First-principles data

Formula, Space group, Case, Functional, Remark, Result
Bi₇CoAl₈(BO₃)₁₆, C2, -, r2SCAN, the magnetic order is undecided, largest atomic magnetic moment 2.76 μB; J_s 0.04 T; energy by which FM order is favored over the best competing order 0.0 meV per magnetic atom
SrGe2As2, P42mc, -, r2SCAN+rVV10, -, effective mass of electrons 0.37 m0
ordered Ga₀.₂Al₀.₈P, Imm2, Cr atom occupying a Ga lattice site (Cr(Ga)), r2SCAN with HSE06 band edges, -, charge-state transition level (+1/0) referenced to the VBM 0.85 eV; charge-state transition level (+1/0) under the CBM 1.42 eV; charge-state transition level (0/−1) referenced to the VBM 1.58 eV; charge-state transition level (0/−1) under the CBM 0.70 eV
Nb₄Pd, Fmmm, -, r2SCAN, -, K_0 183 GPa
BaCa₃Pd, Pm-3m, -, r2SCAN, -, average interband dielectric loss factor ε″ over the 800–2500 nm band 25
Y₃ScO₆, R-3, "vacancy on the O sublattice (V(O)), at (0.03, 0.21, 0.4), Wyckoff 18f", HSE06, further charges may be stable, emission FWHM at 300 K for hole capture in charge state +1 0.63 eV
Y3Mg3CuAgAu, P-6, -, r2SCAN, -, Fermi-level DOS projected onto Y 4d orbitals (per eV per Y atom) 1.23; Fermi-level DOS projected onto Cu 3d orbitals (per eV per Cu atom) 0.073; Fermi-level DOS projected onto Ag 4d orbitals (per eV per Ag atom) 0.048; Fermi-level DOS projected onto Au 5d orbitals (per eV per Au atom) 0.063
CdO(100) [Fm-3m]/Si₃Ge(110) [P-4m2] [diamond structure (100)] stack, -, -, r2SCAN+rVV10, -, d_min (film–substrate) 1.63 Å
HfZrON₂, I4mm, -, r2SCAN, -, formation energy from the elements -2.39 eV per atom
SrLa2SnO6, R3, -, PBEsol, -, formation energy from the elements -2.82 eV per atom
MgGa₂Al₂, C2/c, -, r2SCAN, -, Fermi-level DOS projected onto Ga 4s orbitals (per eV per Ga atom) 0.11; Fermi-level DOS projected onto Ga 4p orbitals (per eV per Ga atom) 0.29; Fermi-level DOS projected onto Al 3p orbitals (per eV per Al atom) 0.26
C₁₀H₁₀Br₄Cl₂CuN₂, C2/c, -, r2SCAN+rVV10 shifted to the HSE06 gap, -, calculated onset energy in excess of the band gap E_g 0.02 eV; α at 589 nm (direct transitions only) 0.00 per μm; photovoltaic efficiency limit of a 0.5 μm film from direct optical transitions 10.6 %
KCuCrCl6, C2, -, r2SCAN+U+rVV10 shifted to the HSE06 gap, -, principal index of refraction at λ = 589 nm with vibration direction 33° from c 1.75; principal refractive index at 589 nm (36° from a) 1.85; real part of the refractive index for E ∥ b at 589 nm 1.91
Sr4CoRuO8, Cmmm, -, r2SCAN+U, -, energy above the hull (EAH) 0.0 meV atom⁻¹; density 5.53 g/cc
"P21212 Pd7Se4(100) on P21/m HfS3(001), fit 2", -, -, r2SCAN+rVV10, this method failed a lab check: work of separation, work per unit area to separate the interface into two free surfaces 0.790 J/m^2
TiSiTe₃, P-1, -, r2SCAN, -, largest atomic magnetic moment 0.84 μB; J_s 0.00 T; energy by which FM order is favored over the best competing order -18 meV per magnetic atom
cubic Ca₃N₂, -, -, r2SCAN, -, K/G 2.02; longitudinal wave velocity 6.75 km/s; shear sound velocity 3.69 km/s; mean sound velocity v_m 4.11 km/s; θ_Debye 463 K; minimum lattice thermal conductivity κ_min 1.1 W m⁻¹ K⁻¹
C₂F₆, C2/m, -, HSE06, -, calculated E_g (direct) 11.46 eV
Sc4Hf3O12, P-1, interstitial Cu, "r2SCAN, against HSE06's band edges", -, depth of the donor charge transition level from the CBM 1.23 eV; energy separation between the deepest defect level and the nearest band edge 2.56 eV; energy of the defect's acceptor level (E_VBM = 0) 4.76 eV
FrBiF₆, R-3, -, r2SCAN, -, energy above the hull (EAH) 0.0 meV atom⁻¹; density 5.77 g/cc; ΔE_f with SOC -2.327 eV per atom
FrK₂Br₃, P-3m1, -, r2SCAN+rVV10, -, average Fr Bader charge 0.83 e; average K Bader charge 0.84 e; average Br Bader charge -0.84 e
ScZr3Sb2, I4mm, -, r2SCAN, -, ε_1 at 633 nm -2.3; imaginary part of the dielectric function at 633 nm 17
Mg₂Si(110) [Fm-3m]/BP(110) [F-43m] stack, -, -, r2SCAN+rVV10, -, work per unit area to separate the interface into two free surfaces 1.66 J/m^2; d_min (film–substrate) 2.16 Å; interface dipole Δ -1.31 eV
ZrPdAuIn, F-43m, -, r2SCAN, -, calculated electronic band gap E_g with SOC included 0.00 eV
ScNi₄Cu₂, I4/mmm, -, r2SCAN, -, mean Bader basin volume V_Bader of Sc 10.2 Å³; mean Bader basin volume V_Bader of Ni 13.0 Å³; mean Bader basin volume V_Bader of Cu 11.6 Å³
Sc₂VFe₃, P6₃/mmc, -, r2SCAN, -, principal component of the electric field gradient at the scandium site -0.61 ×10²¹ V/m²; Sc quadrupolar asymmetry parameter η_Q 0.00; Sc quadrupolar coupling constant C_Q (absolute value) 3.24 MHz; highest NQR transition frequency for Sc 0.695 MHz; principal component of the electric field gradient at the vanadium site -5.60 ×10²¹ V/m²; V quadrupolar asymmetry parameter η_Q 0.00
Ti₆ON₅, C2/m, -, r2SCAN, -, G 175 GPa; E-modulus 435 GPa; Poisson's ratio 0.24; density 5.41 g/cc; bulk modulus −V(∂P/∂V) 277 GPa; universal anisotropic index 0.13
YCuIn, P-62m, -, r2SCAN, -, thermal expansivity due to electrons 0.3 ×10⁻⁶ K⁻¹; average Gruneisen parameter at 300 K 1.76; thermal pressure coefficient γ_V at 300 K 3.4 MPa/K; zero-point lattice expansion ΔV/V 0.41 % of volume
Sc₃Pd₂Ag₃, P-62m, -, r2SCAN, -, formation energy from the elements -0.54 eV per atom
alpha-Na₂S₂, -, -, r2SCAN, signs depend on the cell's orientation, lattice-mediated part of the Pockels coefficient r11 0.00 pm/V
AgHg2BSe4, I-4, -, r2SCAN+rVV10, -, energy above the hull (EAH) 49 meV atom⁻¹; cohesive energy E_c 2.88 eV per atom; density 7.31 g/cc; ΔE_f with SOC -0.168 eV per atom
ZrCu₄Ag, F-43m, dilute Sn solute, r2SCAN, it replaces Ag, dissolution enthalpy under solute-saturated conditions 0.09 eV; solute misfit volume 4.0 Å³ per solute atom